{"formula": "cubic BAs", "sg": "F-43m", "xc": "BEEF-vdW", "zone-center TO phonon frequency [cm-1]": 676, "experimental value": "zone-centre TO phonon 695 cm⁻¹ (zinc blende, Raman scattering)"}
{"formula": "Sr2TmWO6", "sg": "C2/m", "xc": "r2SCAN+U", "remark": "4f levels left out", "E_hull [meV per atom]": 3, "ρ [g/cm3]": 7.55, "total magnetic moment μ_tot excluding 4f electrons [μB per formula unit]": 0.00}
{"formula": "KPr(SO4)2", "sg": "P-1", "xc": "r2SCAN meta-GGA", "remark": "4f levels left out", "bandgap pressure coefficient α_P [meV/GPa]": 61.5, "calculated slope of E_g versus the natural logarithm of volume [eV]": -2.97, "calculated hydrostatic deformation potential of the lowest direct gap (dE/d ln V) [eV]": -2.84, "bulk modulus (K) [GPa]": 48.3}
{"formula": "hexagonal AlN(0001)B/6H SiC(0001)A heterointerface, lattice match 3", "xc": "r2SCAN+rVV10 with dielectric-dependent hybrid r2SCAN band edges", "remark": "this method missed its lab check", "conduction band offset (AlN relative to SiC) [eV]": 0.56}